First-principles data

tetragonal GaBAs2 [P-4m2, no. 115], at a pressure of 6 GPa by DFT (r2SCAN) (remark: doubtful: two programs disagree under PBEsol) -> lattice thermal conductivity κL along c at 300 K 60.35 W/mK
trigonal Al3Sc2YN6 [P-3m1, no. 164] by DFT (r2SCAN) (remark: doubtful) -> lattice thermal conductivity κL along c at 300 K 7.766 W/mK